Simulation summary

At the linear response in PBEsol level, trigonal Ti₆O in P-31c shows an electron-phonon coupling λ of 0.44. At the r2SCAN+rVV10 with HSE06 band edges level, a Sm dopant on a Pb site in monoclinic Pb₂Ti₃O₈ in C2/m (in the growth that favours it most) (remark: further charges may be stable) shows a formation energy with Fermi level at valence band top (charge +1) of -1.53 eV. At the r2SCAN with HSE06 band edges level, interstitial Y in rhombohedral Y₃InO₆ in R-3 (remark: further charges may be stable) shows a unpaired electrons (charge +3) of 0.00, a unpaired electrons (charge +1) of 0.00, a unpaired electrons (charge 0) of 1 and a unpaired electrons (charge -1) of 0.00. At the r2SCAN meta-GGA level, B-tantala (at 300 K) shows a lattice thermal conductivity (a) of 7.0 W/(m K), a lattice thermal conductivity (b) of 9.8 W/(m K) and a lattice thermal conductivity (c) of 11 W/(m K). When Ta2O5 (phase not stated) is measured, the thermal conductivity is 0.2 W/(m K) (thin film coating, photothermal displacement). At the r2SCAN+rVV10 level, Pb2BiVO6 in P21/c shows a calculated least direct gap with spin-orbit coupling of 2.74 eV. At the r2SCAN+rVV10 level, In(101) deposited on SrHfO₃(001) (orthorhombic perovskite type) (remark: this method failed a lab check: a work of adhesion's change between two substrates) shows a work of separation of 0.790 J/m², a work of adhesion (at most twice the metal's surface energy) of 0.786 J/m² and a contact angle of 58.5 degrees. At the HSE06 with spin–orbit coupling level, free holes in tetragonal BaMgAsF in P4/nmm shows a Seebeck coefficient at 900 K (doping 1e+18 per cm³) of 710 μV/K, a Seebeck coefficient at 900 K (doping 1e+19 per cm³) of 512 μV/K, a Seebeck coefficient at 900 K (doping 1e+20 per cm³) of 317 μV/K and a Seebeck coefficient at 900 K (doping 1e+21 per cm³) of 141 μV/K. According to r2SCAN+U, a (101)-oriented orthorhombic manganese orthogermanate surface in Pbam (outermost layer O, subsurface O) has a moment within spheres of topmost atoms (Mn) of 3.99 μB. According to r2SCAN+rVV10, GaAlSb2 in P-4m2 has a lattice thermal conductivity in its best direction at 300 K by the Boltzmann equation in r2SCAN of 43.34 W/(m K). According to r2SCAN+D3(BJ), C7H5NS5 in P-1 (-0.5% uniaxial strain along [100]) has a lattice constant a of 3.981 Å, a lattice constant b of 10.29 Å, a lattice constant c of 12.08 Å, a density of 1.778 g/cm³, a mean distance to the nearest neighbour of 1.340 Å and a shortest distance from S to its first shell of neighbours of 1.352 Å. According to r2SCAN meta-GGA, SrMgCu4 in F-43m has a nearest neighbours (Cu–Cu) of 2.55 Å, a nearest neighbours (Mg–Cu) of 3.04 Å and a nearest neighbours (Sr–Cu) of 3.05 Å. According to r2SCAN+U, monoclinic MgMn₂(PO₄)₂ in C2/c has a mean Bader charge (Mg) of 1.79 e, a mean Bader charge (Mn) of 1.58 e, a mean Bader charge (P) of 3.87 e and a mean Bader charge (O) of -1.59 e. At the r2SCAN meta-GGA level, tetragonal Sr₂PtAu₃In₄ in P-4m2 shows a mean Bader basin volume (Sr) of 20.4 Å³, a mean Bader basin volume (Pt) of 27.7 Å³, a mean Bader basin volume (Au) of 29.9 Å³ and a mean Bader basin volume (In) of 22.2 Å³. At the r2SCAN+rVV10 level, orthorhombic TaSe₅ in Cmcm shows a density of 6.42 g/cm³, an energy above competing phases of 74 meV/atom, a cohesive energy of 4.08 eV/atom and a states at Fermi level of 0.24 per eV per atom. According to WC, rhombohedral Hf₂TaNb₃N₆ in R32 (remark: doubtful: it includes the strain energy of another functional's geometry) has an energy of formation of -1.72 eV/atom. According to r2SCAN+rVV10, orthorhombic C₁₆H₈Se₃ in P2₁2₁2₁ has a volume of 11.6 Å³/atom. According to r2SCAN+U shifted to the HSE06 gap, triclinic Cu₂FeSbO₆ in P1 has a refractive index at 589 nm (at 48° from b) of 2.28, a refractive index at 589 nm (at 49° from c) of 2.35 and a refractive index at 589 nm (at 26° from a) of 2.46. According to r2SCAN+rVV10, tetragonal TiAl(101)/vacancy-ordered double perovskite Cs₂ZrCl₆(111) (remark: this method failed a lab check: work of separation) has a work of separation of 0.33 J/m². According to r2SCAN meta-GGA, orthorhombic SrIr₂B₂ in Fddd has a field gradient Vzz (Sr) of 6.11 ×10²¹ V/m², a field gradient's asymmetry (Sr) of 0.21, a quadrupole coupling size (Sr) of 45.0 MHz, a highest NQR line (Sr) of 7.48 MHz, a field gradient Vzz (B) of 1.22 ×10²¹ V/m² and a field gradient's asymmetry (B) of 0.96. According to PET-OMAD-S (machine-learned potential), tetragonal In₄AlP₄As in I-4m2 (at 1 GPa) has a lowest optical phonon at the zone centre (negative if imaginary) of 46.01 cm⁻¹. According to r2SCAN meta-GGA, Fe₆₄B₁₉Al₁₇ glass (remark: a learned potential made the glass; this method failed its lab check) has a vibrational thermal conductivity at 300 K of 0.87 W/(m K). At the r2SCAN+rVV10 level, Zr2PdSb3 in P-4m2 shows a bulk modulus of 110 GPa. At the r2SCAN+rVV10 level, 2H-AgAlO₂(10-10)/tetragonal BaHfN₂(001) shows a work of separation of 0.63 J/m², a shortest distance across of 2.15 Å and an interface dipole of 1.22 eV. According to r2SCAN+rVV10, monoclinic AgCdGaTe₃ in Cm has a lattice thermal conductivity along a at 300 K by the Boltzmann equation in r2SCAN of 1.42 W/(m K), a lattice thermal conductivity along b at 300 K by the Boltzmann equation in r2SCAN of 1.88 W/(m K), a lattice thermal conductivity along c at 300 K by the Boltzmann equation in r2SCAN of 1.47 W/(m K), a free path beyond which half of the heat is carried at 300 K by the Boltzmann equation in r2SCAN of 41.5 nm, a mean lattice thermal conductivity with one isotope of each element at 300 K by the Boltzmann equation in r2SCAN of 1.61 W/(m K) and a share of the heat-carrying phonons' scattering that is by four-phonon collisions at 300 K by the Boltzmann equation in r2SCAN of 29.6 %. According to HSE06 hybrid DFT, alpha-lanthanum sesquisulfide has a lattice thermal conductivity in its best direction at 300 K by the Boltzmann equation in HSE06 of 3.40 W/(m K). At the PET-OMAD-S (machine-learned potential) level, cubic ZrPtSn in F-43m shows a volume of 21.2 Å³/atom. At the r2SCAN meta-GGA level, TaNbIrPd in Pmmm shows an electrons per atom (filled shells, Pd 4d) of 9.1 and a band centre from the Fermi level (filled shells, Pd 4d) of -4.01 eV. According to r2SCAN meta-GGA, monoclinic Ca₂Zn₃Ga₂ in C2/m has a colour CIELAB (L*) of 84, a colour CIELAB (a*) of -1, a colour CIELAB (b*) of 4 and a colour CIELAB (C*) of 4. According to optPBE-vdW, orthorhombic K₂LiSb in Cmcm has a volume of 35.8 Å³/atom. According to MACE-MPA-0 (machine-learned potential), rhombohedral BaSrLa₂CoTe₂O₁₂ in R3 has a volume of 13.8 Å³/atom. At the mBEEF level, a (010)-oriented monoclinic WIrRh surface in P2₁/m (8.7 Å film) shows a work function of 5.21 eV. According to r2SCAN meta-GGA, monoclinic Sr₂Pd₂Ga₃ in C2/m has an interband ε2 (0.5 eV) of 64, an interband ε2 (0.75 eV) of 35, an interband ε2 (1 eV) of 27, an interband ε2 (1.25 eV) of 20, an interband ε2 (1.5 eV) of 17 and an interband ε2 (2 eV) of 13.